Computed values

formula & symmetry & theory & result \\
\hline
ZnO & Cmmm & r2SCAN meta-GGA & unit-cell volume 670.2 Å³; number of formula units Z 30 \\
GdTaO4 & P2/c & SevenNet-0 (machine-learned potential) & volume of the unit cell 156.0 Å³; number of formula units Z 2 \\
Zn2SSe & P4/nmm & DFT (PBEsol) & cell volume (8 atoms) 136.6 Å³ \\
Ca3GeH2 & Cmcm & r2SCAN meta-GGA & volume of the conventional unit cell 488.9 Å³; number of atoms in the cell 24; volume per atom 20.37 Å³ \\
rhodochrosite (MnCO3) & R-3c & CHGNet 0.3.0 (machine-learned potential) & unit cell volume (hexagonal axes) 325.5 Å³; number of atoms in the cell 30; volume per atom 10.85 Å³ \\
Ba2AlBiO6 & Fm-3m & r2SCAN meta-GGA & unit cell volume (40 atoms) 537.7 Å³ \\
Cs2Co2O5 & P1 & r2SCAN+U & unit cell volume 190.7 Å³; number of atoms in the cell 9 \\
ThCu2 & P6/mmm & r2SCAN meta-GGA & unit cell volume (3 atoms) 57.58 Å³ \\
GdCuSb2 & P4/nmm & r2SCAN meta-GGA & unit cell volume (8 atoms) 185.2 Å³ \\
C30H36N2O2 & P-1 & r2SCAN+rVV10 & volume of the unit cell (Z = 1) 577.5 Å³ \\
I3F & Cmc21 & r2SCAN+D4 & unit cell volume (Z = 4) 584.5 Å³; volume per atom 36.53 Å³ \\
Tl2SiTe3 & P-1 & r2SCAN+rVV10 & unit-cell volume (12 atoms) 406.4 Å³ \\
BaTa2Se4 & P-6m2 & r2SCAN+rVV10 & unit cell volume (Z = 2) 346.5 Å³ \\
CaSc2Au3 & P4/mmm & DFT (PBEsol) & volume of the conventional unit cell (6 atoms) 120.9 Å³ \\
TaCr4Al3 & P4/mmm & r2SCAN meta-GGA & cell volume V 114.8 Å³; number of atoms in the cell 8 \\
Cd2TeSe & Cm & bond-order (force field) & unit-cell volume 489.9 Å³; number of formula units Z 4 \\
Tm4NiGa6Sn6 & Im-3m & DFT (PBE) & cell volume (Z = 2) 743.9 Å³ \\
MnO & I-4m2 & DFT (PBEsol) & unit cell volume 48.18 Å³; number of formula units Z 2 \\
LiCaF3 & R3c & r2SCAN meta-GGA & unit-cell volume (hexagonal axes) 343.5 Å³; number of formula units Z 6; volume per atom 11.45 Å³ \\
ordered Cd0.4Hg0.4Zn0.2S & I-4m2 & HSE06 hybrid DFT & unit cell volume 489.3 Å³; number of atoms in the cell 20 \\
TaCrP & P-62m & DFT (PBEsol) & cell volume (Z = 3) 116.9 Å³ \\
AsSe5F & P1 & r2SCAN+D3(BJ) & volume of the unit cell 182.3 Å³; number of formula units Z 1 \\
ordered Mg0.25Cd0.75S & Cmcm & r2SCAN+rVV10 & cell volume V (32 atoms) 814.4 Å³ \\
Heusler NbNi2Sn & - & HSE06 hybrid DFT & unit cell volume (Z = 4) 230.6 Å³; volume per atom 14.42 Å³ \\